DFT results

Q: What does DFT (r2SCAN) give for HfSi in Cmmm?
A: The unit cell volume (Z = 2) is 69.88 Å³.

Q: What does DFT (r2SCAN) give for orthorhombic BIn3P4 in Amm2?
A: The unit cell volume is 350.2 Å³, the number of atoms in the cell is 16 and the volume per atom is 21.89 Å³.

Q: What does r²SCAN+rVV10 give for AlTe in P63/mmc?
A: The volume of the unit cell is 250.8 Å³ and the number of atoms in the cell is 8.

Task: estimate the DFT (r2SCAN) result for monoclinic As3S4Y8 in C2/m.
Answer: unit cell volume 714.6 Å³ and number of formula units Z 2

Task: estimate the DFT (r2SCAN) result for orthorhombic B6LaMn2 in Immm.
Answer: volume of the conventional unit cell 174.1 Å³ and number of atoms in the cell 18

Task: estimate the r²SCAN+U+rVV10 result for monoclinic Fe3(PO4)2·8H2O in C2/m.
Answer: unit-cell volume 596.4 Å³ and number of formula units Z 2

Q: What does DFT-PBE give for orthorhombic Ba2S3Zn in Pnma?
A: The volume of the conventional unit cell is 660.2 Å³ and the number of formula units Z is 4.

Q: What does DFT (r2SCAN) give for rhombohedral AsHgInS in R3m?
A: The cell volume V (hexagonal axes, Z = 3) is 329.3 Å³.

Q: What does DFT (r2SCAN) give for trigonal Al2BeCo3 in P-3m1?
A: The unit-cell volume (Z = 1) is 62.58 Å³.

Task: estimate the DFT (r2SCAN) result for cubic La3OSc in Pm-3m.
Answer: volume of the unit cell (Z = 1) 135.1 Å³ and volume per atom 27.01 Å³

Task: estimate the DFT (r2SCAN) result for Zn2Sn2SbP3 in C2.
Answer: cell volume 393.4 Å³ and number of atoms in the cell 16

Q: What does DFT (r2SCAN) give for orthorhombic AgCa2Pt2 in Immm?
A: The volume of the unit cell is 215.3 Å³ and the number of atoms in the cell is 10.

Q: What does DFT (LDA) give for hexagonal MoSe4Zr in P-6m2?
A: The volume of the conventional unit cell (Z = 1) is 127.8 Å³ and the volume per atom is 21.30 Å³.

Task: estimate the DFT-PBE result for cubic BiCa3Cl3 in Pm-3m.
Answer: conventional cell volume (7 atoms) 220.4 Å³ and volume per atom 31.48 Å³

Q: What does rVV10 give for triclinic C6H2B2Cl2S4 in P-1?
A: The volume of the unit cell (16 atoms) is 275.3 Å³.

Q: What does DFT-PBEsol give for orthorhombic CdNiO4 in Imma?
A: The volume of the unit cell is 351.9 Å³ and the number of formula units Z is 4.

Task: estimate the r²SCAN+D3(BJ)-ATM result for Sc4CSeS2 in Cmme.
Answer: unit cell volume (32 atoms) 548.3 Å³

Q: What does PET-MAD-S 1.6 (machine-learned potential) give for orthorhombic As3Be4PRa2 in Amm2?
A: The conventional cell volume (20 atoms) is 410.9 Å³.

Task: estimate the r²SCAN+rVV10 result for triclinic Cl8Hg2KSc in P-1.
Answer: unit cell volume 327.5 Å³ and number of formula units Z 1

Task: estimate the DFT-PBE result for monoclinic Ga3Mg2O8Sc in Cm.
Answer: unit cell volume 317.4 Å³, number of atoms in the cell 28 and volume per atom 11.33 Å³

Q: What does r²SCAN+rVV10 give for TiP3N6 in P21?
A: The conventional cell volume (20 atoms) is 208.2 Å³.

Q: What does DFT-PBEsol give for tetragonal AlAsHf2Ni2 in I-42d?
A: The cell volume V (Z = 4) is 394.6 Å³.

Q: What does SevenNet-0 (machine-learned potential) give for orthorhombic Co4Ir4Nb3Ti in Imm2?
A: The volume of the conventional unit cell is 336.1 Å³ and the number of formula units Z is 2.

Task: estimate the r²SCAN+U result for rhombohedral MnNiO6Ti2 in R3.
Answer: volume of the unit cell (hexagonal axes, 30 atoms) 315.3 Å³ and volume per atom 10.51 Å³

Task: estimate the PET-OMAD-S (machine-learned potential) result for triclinic CN2Ti4 in P1.
Answer: unit-cell volume (14 atoms) 149.9 Å³

Task: estimate the DFT (r2SCAN) result for cubic F6LaPd in Fm-3m.
Answer: volume of the unit cell (Z = 4) 654.4 Å³

Q: What does PBEsol+U give for Eu2FeH6 in Fm-3m?
A: The unit-cell volume (Z = 4) is 381.6 Å³ and the volume per atom is 10.60 Å³.

Task: estimate the DFT-PBEsol result for Na2LiLu3S6 in C2/m.
Answer: unit cell volume 489.6 Å³, number of formula units Z 2 and volume per atom 20.40 Å³

Q: What does DFT (r2SCAN) give for tetragonal Fe3GeN in P-4m2?
A: The unit cell volume is 57.45 Å³ and the number of atoms in the cell is 5.

Q: What does rMS-RPBEl give for hexagonal NbTe in P6_3/mmc?
A: The unit cell volume is 84.40 Å³ and the number of formula units Z is 2.

Q: What does r²SCAN+rVV10 give for tetragonal Au2Cl6Zr in I4/m?
A: The volume of the conventional unit cell is 499.3 Å³ and the number of formula units Z is 2.

Task: estimate the vdW-DF2 result for SnHg2ZnTe4 in R3m.
Answer: cell volume (hexagonal axes) 985.8 Å³, number of formula units Z 3 and volume per atom 41.08 Å³